PET-MAD-S 1.6 (machine-learned potential) run on SnAlV₆ (P-3, trigonal) finished: volume of the unit cell (24 atoms) = 346.6 Å³, volume per atom = 14.44 Å³
DFT (r2SCAN) run on Nb3Mo3PbSi (R3) finished: unit cell volume (hexagonal axes, Z = 3) = 403.1 Å³, volume per atom = 16.80 Å³
DFT (PBEsol) run on AlAuNi₂ (P4/mmm, tetragonal) finished: unit cell volume = 50.46 Å³, number of formula units Z = 1, volume per atom = 12.61 Å³
DFT (r2SCAN) run on V₂Hf (I4₁22, tetragonal) finished: volume of the conventional unit cell (Z = 4) = 201.1 Å³, volume per atom = 16.76 Å³
hybrid DFT (HSE06) run on Cd₂MgSe₃ (Cmc2₁, orthorhombic) finished: cell volume V = 673.2 Å³, number of formula units Z = 4
r²SCAN+rVV10 run on zirconia (P4₂/nmc, tetragonal) finished: volume of the unit cell = 67.20 Å³, number of atoms in the cell = 6, volume per atom = 11.20 Å³
rev-vdW-DF2 run on silicon carbide (P-6m2, hexagonal) finished: unit-cell volume (2 atoms) = 18.27 Å³, volume per atom = 9.135 Å³
MEAM (force field) run on D022 Ni₃V (I4/mmm, tetragonal) finished: cell volume (8 atoms) = 96.00 Å³, volume per atom = 12.00 Å³
DFT (PBEsol) run on yttrium zirconate (Fd-3m, cubic) finished: unit cell volume = 1135 Å³, number of atoms in the cell = 88
DFT (r2SCAN) run on SnAu₃ (Pm-3m, cubic) finished: unit cell volume = 76.08 Å³, number of atoms in the cell = 4
PET-OMat-S (machine-learned potential) run on Hg₂ZnAu₆Pt₃ (Cmm2, orthorhombic) finished: unit cell volume = 423.8 Å³, number of atoms in the cell = 24
DFT (r2SCAN) run on Ti3VC4 (Cmmm) finished: cell volume (16 atoms) = 156.6 Å³
DFT (PBE) run on alpha′-gallium(III) sulfide (Cc, monoclinic) finished: unit cell volume (Z = 4) = 460.3 Å³
PET-MAD-S 1.6 (machine-learned potential) run on HfZrGe₂Sb₂ (P4mm, tetragonal) finished: unit-cell volume (6 atoms) = 125.9 Å³
r²SCAN+rVV10 run on W₅N₆ (P6₃/mcm, hexagonal) finished: cell volume = 229.9 Å³, number of atoms in the cell = 22
r²SCAN+D3(BJ) run on carbon dioxide (Cmce, orthorhombic) finished: unit cell volume = 162.8 Å³, number of atoms in the cell = 12
PET-OMat-S (machine-learned potential) run on W₃CrTa₄N₈ (P3m1, trigonal) finished: cell volume (Z = 1) = 167.3 Å³
revPBE+D3 run on D022 TaAl3 (I4/mmm) finished: unit cell volume = 121.3 Å³, number of formula units Z = 2, volume per atom = 15.16 Å³
GFN1-xTB (tight binding) run on In₇PAs₆ (R3m, rhombohedral) finished: volume of the unit cell (hexagonal axes, Z = 3) = 1170 Å³
DFT (r2SCAN) run on Ta3GaN (Pm-3m) finished: volume of the conventional unit cell = 74.90 Å³, number of formula units Z = 1
DFT (r2SCAN) run on HfLaMg₆ (P4/mmm, tetragonal) finished: unit-cell volume (Z = 1) = 191.8 Å³
MACE-MPA-0 (machine-learned potential) run on NbTaC₂ (Ama2, orthorhombic) finished: cell volume V = 375.5 Å³, number of formula units Z = 8
DFT (r2SCAN) run on potassium aurate (Pmmm, orthorhombic) finished: volume of the unit cell = 63.48 Å³, number of atoms in the cell = 4, volume per atom = 15.87 Å³
SevenNet-l3i5 (machine-learned potential) run on Mn₂LuB₆ (Immm, orthorhombic) finished: volume of the conventional unit cell (Z = 2) = 161.6 Å³